Calculations on Ti4NiIr (space group P4/mmm) with DFT-r2SCAN yield an average Bader charge of Ni of -1.43 e and an average Bader charge of Ir of -1.79 e.
Calculations on Ti2Mn2Ir2GaGe (space group P-4m2) with DFT-r2SCAN yield an average Bader charge of Ti of 1.36 e, an average Bader charge of Mn of 0.41 e, an average Bader charge of Ir of -1.71 e, an average Bader charge of Ga of 0.10 e and an average Bader charge of Ge of -0.23 e.
With DFT-r2SCAN, we obtain for La2Mg3Zn3Ge3 (space group P-62m) an average Bader charge of La of 1.43 e, an average Bader charge of Mg of 1.53 e, an average Bader charge of Zn of -0.65 e and an average Bader charge of Ge of -1.83 e.
With r2SCAN+rVV10, we obtain for C2H5N9O (space group P21/c) an average Bader charge of C of 1.65 e, an average Bader charge of H of 0.60 e, an average Bader charge of O of -1.26 e and an average Bader charge of N of -0.56 e.
With DFT-r2SCAN, we obtain for WPt4Cu (space group C2/m) an average Bader charge of W of 1.24 e, an average Bader charge of Pt of -0.40 e and an average Bader charge of Cu of 0.36 e.
With DFT-r2SCAN, we obtain for CuAg8Zn2 (space group C2/m) an average Bader charge of Cu of 0.12 e, an average Bader charge of Ag of -0.09 e and an average Bader charge of Zn of 0.31 e.
With DFT-r2SCAN, we obtain for Li2MgPt2Si2 (space group R-3m) an average Bader charge of Li of 0.86 e, an average Bader charge of Mg of 1.65 e, an average Bader charge of Pt of -2.11 e and an average Bader charge of Si of 0.43 e.
With DFT-r2SCAN, we obtain for ScZrIn2 (space group Cmmm) an average Bader charge of Sc of 1.25 e, an average Bader charge of Zr of 0.84 e and an average Bader charge of In of -1.05 e.